Calculated properties

According to r2SCAN+rVV10, a (001)-oriented Cs2AgCl3 surface in Pnma, #62 (Cs-terminated, with Cl beneath) has a surface energy per unit area of 0.28 J m⁻².